DFT results

## tetragonal LaTaO4 (I4_1/amd), at the lattice parameters of LaVO4
hybrid DFT (HSE06) results
calculated smallest direct gap: 6.608 eV

## tetragonal NaAgC2 (P4/mmm)
TPSS results
calculated smallest direct gap: 1.958 eV

## orthorhombic H4Hg2N2BrCl (Pmm2), +2.4% biaxial (001) strain at constant perpendicular cell length
hybrid DFT (HSE06) results
calculated smallest direct gap: 3.528 eV
hole mass (harmonic mean over directions): 0.922 m_e
energy relative to the unstrained cell: 3.973 meV/atom
mean in-plane stress, positive in tension: 1.577 GPa

## monoclinic Cu2CdSiSeTe3 (Cm), uniaxial strain ε = -3% along [100]
GW (G0W0@HSE06) results
calculated smallest direct gap: 1.298 eV